According to r2SCAN+rVV10, BaP4Te2 (Pnma) has an isochoric molar heat capacity at 50 K of 60.9 J/(mol K), an isochoric molar heat capacity at 100 K of 100.1 J/(mol K), an isochoric molar heat capacity at 200 K of 139.3 J/(mol K), an isochoric molar heat capacity at 298 K of 156.1 J/(mol K), an isochoric molar heat capacity at 600 K of 169.4 J/(mol K) and an isochoric molar heat capacity at 1000 K of 172.9 J/(mol K).
According to DFT (r2SCAN), SrLa2O4 (Pnma) has an isochoric molar heat capacity at 50 K of 37.8 J/(mol K), an isochoric molar heat capacity at 100 K of 86.1 J/(mol K), an isochoric molar heat capacity at 200 K of 135.1 J/(mol K), an isochoric molar heat capacity at 298 K of 154.0 J/(mol K), an isochoric molar heat capacity at 600 K of 168.7 J/(mol K) and an isochoric molar heat capacity at 1000 K of 172.2 J/(mol K).
According to DFT (r2SCAN), AlBO4Sr (Pccn) has an isochoric molar heat capacity at 50 K of 20.3 J/(mol K), an isochoric molar heat capacity at 100 K of 49.7 J/(mol K), an isochoric molar heat capacity at 200 K of 88.9 J/(mol K), an isochoric molar heat capacity at 298 K of 113.4 J/(mol K), an isochoric molar heat capacity at 600 K of 149.8 J/(mol K) and an isochoric molar heat capacity at 1000 K of 163.8 J/(mol K).
According to DFT (r2SCAN), CdMg2S3 (Fdd2) has an isochoric molar heat capacity at 50 K of 33.6 J/(mol K), an isochoric molar heat capacity at 100 K of 72.6 J/(mol K), an isochoric molar heat capacity at 200 K of 117.6 J/(mol K), an isochoric molar heat capacity at 298 K of 133.2 J/(mol K), an isochoric molar heat capacity at 600 K of 145.2 J/(mol K) and an isochoric molar heat capacity at 1000 K of 148.2 J/(mol K).